SnHgCu2SeS3 (Cm), point defect Va_Sn, at the allowed chemical potentials that minimize its formation energy by r2SCAN with HSE06 band edges (remark: further charges may be stable) -> formation energy with Fermi level at valence band top (charge +1) 2.50 eV, formation energy with Fermi level at valence band top (charge 0) 3.12 eV, formation energy with Fermi level at valence band top (charge -2) 4.32 eV, formation energy with Fermi level at valence band top (charge -3) 5.45 eV, formation energy with Fermi level at valence band top (charge -4) 6.16 eV